Computed values

* Ag₂GeS₄Sr (0 0 1) surface (I222, #23), 7.6 Å film: DFT-PBEsol E_surf 0.33 J m-2
* Pt₂Te (0001) surface (P6₃/mmc, #194), 13.0 Å film: DFT-HSE06 work function φ 4.97 eV
* BiLa₂Ni (1 0 0) surface (Pnma, #62), terminated by Bi over La and Ni: r2SCAN+rVV10 tensile surface stress τ averaged over in-plane directions 0.6 N/m
* Cl₆Cs₂MnRb (I4/mmm, #139): r2SCAN+U+rVV10 energy above the hull (EAH) 33 meV atom⁻¹, ρ 3.23 g/cm^3
* Ag₆SbZn (P-1, #2): DFT-r2SCAN minimum Ag–Zn interatomic distance 2.69 angstrom, shortest Ag–Ag bond length 2.74 angstrom, minimum Ag–Sb interatomic distance 2.89 angstrom
* MgMo₄Rh₅ (P4/mmm, #123): DFT-r2SCAN main component Vzz of the EFG tensor at Mg 0.04 ×10²¹ V/m²
* C₉H₉F₃N₂O₃S (P2₁, #4): r2SCAN+rVV10 minimum C–S interatomic distance 1.80 angstrom
* Ca₃PbPo₄ (Pmmm, #47): r2SCAN+rVV10 CBM effective mass 0.14 mₑ
* cesium nitrite (CsNO₂) (P3₁21, #152), interstitial lithium atom (Liᵢ), in equilibrium with the phases into which the crystal would decompose: r2SCAN with HSE06 band edges defect formation energy with EF halfway between the VBM and CBM 0.87 eV
* CdHgTeSe (Cm): B1WC calculated lowest direct bandgap 0.522 eV
* PdPtTi₂Zn₄ (P-4m2, #115): DFT-r2SCAN density of states at the Fermi level with spin-orbit coupling 0.44 per eV per atom
* FIrS (P3m1, #156), holes: r2SCAN with spin–orbit coupling (remark: The undoped crystal's own electrons and holes change the coefficient by 10 μV/K or more up to 10¹⁸ per cm³ at 900 K, and the second set's often at heavier doping and lower temperature too. Those values hang on the gap, and on giving electrons and holes the same relaxation time. r2SCAN usually makes a gap too narrow. HSE06 gives these bands a gap of 1.90 eV) peak τ-scaled power factor σS²/τ at 300 K 5.0 ×10¹⁰ W/(m K² s), peak τ-scaled power factor σS²/τ at 600 K 14 ×10¹⁰ W/(m K² s), peak τ-scaled power factor σS²/τ at 900 K 26 ×10¹⁰ W/(m K² s)
* full-Heusler Fe2TiGe (Fm-3m), at 600 K: DFT-r2SCAN frequency at which the normalised accumulated lattice thermal conductivity for 100 nm crystallites reaches 50% 180 cm⁻¹, frequency at which the normalised accumulated lattice thermal conductivity for 100 nm crystallites reaches 90% 286 cm⁻¹
* CH₃NdO₇S (P4₁, #76): r2SCAN+rVV10 stiffness matrix element C16 4.0 GPa
* BaMgPt₂Zn (I-4m2, #119): DFT-r2SCAN shear modulus 28.7 GPa, elastic modulus 76.7 GPa, transverse contraction ratio 0.34, ρ 9.47 g/cm^3, hydrostatic bulk modulus 78.3 GPa, elastic anisotropy (universal index) 0.24
* LiNpRbS₃ (Cmcm, #63): r2SCAN+rVV10 energy above the hull (EAH) 0.0 meV atom⁻¹, cohesive energy 4.52 eV per atom, ρ 4.71 g/cm^3, spin-orbit-corrected formation energy per atom -1.748 eV per atom